Simulation summary

Within r2SCAN, BaPtSn4 [Cmcm] is found to have a D(E<sub>F</sub>) with spin-orbit interaction of 0.45 per eV per atom.